Computed values

LiSn4Se8 (R3m) was studied in r2SCAN meta-GGA, where its total spin moment per formula unit equals 0.00 μB. Within WC, cubic Mn3Ge (Pm-3m, cubic) (remark: other calculations of this phase find no net moment) is found to have a magnetic moment of 5.0 μB/formula unit. Pb6Sc7Hf8N12 (P-3m1) was studied in r2SCAN meta-GGA, where its total spin moment equals 0.00 μB per formula unit. orthorhombic KMnO4 (Pnma, orthorhombic) was studied in r²SCAN+U, where its magnetic moment equals 0.00 μB/formula unit. La2Fe3Sn5 (Pmma) was studied in r2SCAN meta-GGA (remark: the magnetic order is undecided), where its net moment per formula unit equals 8.06 μB. monoclinic Li3NiCoMnO6 (C2, monoclinic) was studied in rVV10, where its total magnetization per formula unit equals 1.00 μ_B. Within PBE0, NaCrP2S7 (C2) (remark: other calculations of this phase find no net moment) is found to have a net moment per formula unit of 3.00 μB. Within r2SCAN meta-GGA, orthorhombic ScCu (Pnma, orthorhombic) is found to have a magnetic moment of 0.00 μB per formula unit. tetragonal KBr2 (I4/mmm, tetragonal) was studied in r²SCAN+rVV10, where its net magnetic moment equals 0.00 μB per formula unit. Within DFT (PBEsol), monoclinic U2Mo2C3 (C2/m, monoclinic) is found to have a total magnetic moment of 0.00 μB/formula unit. Within HSE06+D3, orthorhombic Mo2S2ICl (Imm2, orthorhombic) is found to have a total spin moment per formula unit of 0.00 μB. Within r²SCAN+U, orthorhombic Cu2PdO4 (Imma, orthorhombic) (remark: the magnetic order is undecided) is found to have a magnetic moment per formula unit of 2.00 μB. tetragonal MoPt2Ni (P4/mmm, tetragonal) was studied in r2SCAN meta-GGA (remark: another spin order may be lower), where its total magnetic moment per formula unit equals 2.01 μB. Within r2SCAN meta-GGA, hexagonal Hf3Zr2RuSn3 (P6_3/mcm, hexagonal) is found to have a magnetic moment of 0.00 μB per formula unit. orthorhombic B14Se5 (Cmcm, orthorhombic) was studied in r²SCAN+rVV10, where its net magnetic moment equals 0.00 μB per formula unit. Within r2SCAN meta-GGA, monoclinic NaCo2S4 (P2/m, monoclinic) is found to have a total magnetization per formula unit of 0.00 μ_B.